Calculated properties

compound; space group; method; remark; magnetic moment [μB/atom]
Ca3Ga2O6; #14; hybrid DFT (HSE06); -; 0.00
Ca3Cu2O4F2; #139; DFT (r2SCAN); -; 0.00
Pr2MgNiO6; #148; DFT (r2SCAN); 4f moments left out; 0.00
Tl2PbFeBr6; #2; r²SCAN+U+rVV10; -; 0.00